Computed values

RbLi6NbO6 (space group R-3m, No. 166) by r2SCAN meta-GGA => volume 10.2 Å³ per atom